With r²SCAN+rVV10, we obtain for CdI2-type HfSe2 a shear elastic modulus of 25 GPa and an elastic modulus of 61 GPa.
With DFT-r2SCAN, we obtain for orthorhombic Ir13Ni3 (Amm2) a shear elastic modulus of 137 GPa and an elastic modulus of 361 GPa.
With DFT-r2SCAN, we obtain for monoclinic Pt2Ni3Co (P2/m) a shear elastic modulus of 96 GPa and an elastic modulus of 250 GPa.
Calculations on orthorhombic InScS3 (Fddd) with r²SCAN+rVV10 yield a shear elastic modulus of 35 GPa and an elastic modulus of 88 GPa.
With DFT-r2SCAN, we obtain for hexagonal NbTiCP (P-6m2) a shear elastic modulus of 151 GPa, an elastic modulus of 368 GPa, a Poisson's ratio ν of 0.22, a mass per unit volume of 5.84 g/cc, a bulk modulus (K) of 217 GPa and a universal anisotropy index A^U of 0.28.
With DFT-r2SCAN, we obtain for hexagonal FeZr6As2 (P-62m) a shear elastic modulus of 60.8 GPa, an elastic modulus of 156 GPa, a Poisson's ratio ν of 0.29, a mass per unit volume of 7.10 g/cc, a bulk modulus (K) of 120 GPa and a universal anisotropy index A^U of 0.45.
Calculations on CuZnS2 (R3m) with DFT-r2SCAN yield a shear elastic modulus of 29 GPa and an elastic modulus of 77 GPa.
With DFT-r2SCAN, we obtain for tetragonal RhCoFeV (I-4m2) a shear elastic modulus of 75.7 GPa, an elastic modulus of 200 GPa, a Poisson's ratio ν of 0.32, a mass per unit volume of 8.88 g/cc, a bulk modulus (K) of 183 GPa and a universal anisotropy index A^U of 2.3.
Calculations on monoclinic SnAg2AsTe4 (P2/m) with r²SCAN+rVV10 yield a shear elastic modulus of 27.0 GPa, an elastic modulus of 70.7 GPa, a Poisson's ratio ν of 0.31, a mass per unit volume of 7.29 g/cc, a bulk modulus (K) of 61.8 GPa and a universal anisotropy index A^U of 0.89.
Calculations on tetragonal PtRh8 (I4/mmm) with DFT-r2SCAN yield a shear elastic modulus of 156 GPa, an elastic modulus of 396 GPa, a Poisson's ratio ν of 0.27, a mass per unit volume of 13.5 g/cc, a bulk modulus (K) of 283 GPa and a universal anisotropy index A^U of 0.25.
With DFT-r2SCAN, we obtain for ThCoGe3 (I4mm) a shear elastic modulus of 53 GPa and an elastic modulus of 137 GPa.
With r²SCAN+rVV10, we obtain for triclinic ordered InTe0.5S2.5 (P1) a shear elastic modulus of 10.3 GPa, an elastic modulus of 26.8 GPa, a Poisson's ratio ν of 0.30, a mass per unit volume of 3.89 g/cc, a bulk modulus (K) of 18.7 GPa and a universal anisotropy index A^U of 2.7.
With DFT-r2SCAN, we obtain for C15 W2Hf a shear elastic modulus of 103 GPa and an elastic modulus of 268 GPa.
With DFT-r2SCAN, we obtain for triclinic SrZnSnP2O8 (P-1) a shear elastic modulus of 25.5 GPa, an elastic modulus of 63.8 GPa, a Poisson's ratio ν of 0.25, a mass per unit volume of 4.11 g/cc, a bulk modulus (K) of 38.1 GPa and a universal anisotropy index A^U of 1.2.
With DFT-r2SCAN, we obtain for VFeNiIr (Pmmm) a shear elastic modulus of 123 GPa, an elastic modulus of 312 GPa, a Poisson's ratio ν of 0.26, a mass per unit volume of 12 g/cc, a bulk modulus (K) of 220 GPa and a universal anisotropy index A^U of 0.85.
With DFT-r2SCAN, we obtain for monoclinic HfScBeLuO6 (P21) a shear elastic modulus of 68 GPa and an elastic modulus of 170 GPa.
Calculations on triclinic FeCa2TeO6 (P-1) with r²SCAN+U yield a shear elastic modulus of 51.6 GPa, an elastic modulus of 138 GPa, a Poisson's ratio ν of 0.33, a mass per unit volume of 4.93 g/cc, a bulk modulus (K) of 133 GPa and a universal anisotropy index A^U of 0.90.
Calculations on tetragonal GeTe2 (I-42d) with r²SCAN+rVV10 yield a shear elastic modulus of 9.6 GPa, an elastic modulus of 24.1 GPa, a Poisson's ratio ν of 0.26, a mass per unit volume of 5.36 g/cc, a bulk modulus (K) of 12.0 GPa and a universal anisotropy index A^U of 11.
Calculations on hexagonal InZnEr (P63mc) with DFT-r2SCAN yield a shear elastic modulus of 56 GPa and an elastic modulus of 135 GPa.
With DFT-r2SCAN, we obtain for orthorhombic InCa2N (Cmcm) a shear elastic modulus of 33.3 GPa, an elastic modulus of 81.2 GPa, a Poisson's ratio ν of 0.22, a mass per unit volume of 3.95 g/cc, a bulk modulus (K) of 47.0 GPa and a universal anisotropy index A^U of 0.43. When InCa2N (orthorhombic) is measured, the density is 3.915 g/cm³ (single crystal, 160 K, X-ray density from lattice parameters).
With r²SCAN+U, we obtain for monoclinic NiMgGe2O6 (C2/c) a shear elastic modulus of 71.2 GPa, an elastic modulus of 182 GPa, a Poisson's ratio ν of 0.28, a mass per unit volume of 4.98 g/cc, a bulk modulus (K) of 135 GPa and a universal anisotropy index A^U of 0.37.
Calculations on Sr2Au2Zn3 (C2/m) with DFT-r2SCAN yield a shear elastic modulus of 22.3 GPa, an elastic modulus of 58.9 GPa, a Poisson's ratio ν of 0.32, a mass per unit volume of 7.93 g/cc, a bulk modulus (K) of 53.3 GPa and a universal anisotropy index A^U of 0.77.
With DFT-r2SCAN, we obtain for triclinic Sc2LaBaTlSe2S4 (P-1) a shear elastic modulus of 28 GPa and an elastic modulus of 72 GPa.
With DFT-r2SCAN, we obtain for Ag6AuSn (P-6m2) a shear elastic modulus of 28.4 GPa, an elastic modulus of 78.0 GPa, a Poisson's ratio ν of 0.37, a mass per unit volume of 11.1 g/cc, a bulk modulus (K) of 101 GPa and a universal anisotropy index A^U of 0.21.